Calculated properties

At the RS-DDH+SOC level, MgZn5O6 (space group C222) shows a calculated direct gap E_g,dir of 3.494 eV.